Computed values

We ran MACE-MPA-0 (machine-learned potential) on SnGe$_2$ [No. 156] and found that its cell volume V is 162.1 Å³, its number of formula units Z is 2 and its volume per atom is 27.02 Å³.
When AlTi$_3$C [No. 221] is calculated with PBEsol, the cell volume V is 70.99 Å³ and the number of formula units Z is 1.
When PdNiV$_8$ [No. 65] is calculated with r2SCAN, the cell volume V is 263.0 Å³ and the number of formula units Z is 2.
When TlOI [No. 59] is calculated with LDA, the cell volume V is 149.1 Å³ and the number of formula units Z is 2.
When Ba4GeP [P4/mmm] is calculated with r2SCAN, the cell volume V is 242.1 Å³ and the number of formula units Z is 1.
We ran HSE06+D3 on CH$_3$N$_3$O$_2$S [No. 2] and found that its cell volume V is 228.4 Å³ and its number of formula units Z is 2.
When Rh$_4$MoAl$_5$ [No. 123] is calculated with PET-OMat-S (machine-learned potential), the cell volume V is 138.7 Å³ and the number of formula units Z is 1.
When cubic SrTiO3 [Pm-3m] is calculated with PW91, the cell volume V is 61.07 Å³, the number of formula units Z is 1 and the volume per atom is 12.21 Å³.
We ran r2SCAN on LiAu [No. 194] and found that its cell volume V (Z = 2) is 73.87 Å³.
When laitakarite (Bi$_4$Se$_3$) [No. 166] is calculated with HSE06+D3(BJ), the cell volume V (hexagonal axes, Z = 3) is 603.1 Å³.
We ran CHGNet 0.3.0 (machine-learned potential) on HfTiO4 [I41md] and found that its cell volume V (24 atoms) is 280.7 Å³.
We ran r2SCAN on Sr2MnPd3As4 [P-4m2] and found that its cell volume V is 201.7 Å³ and its number of formula units Z is 1.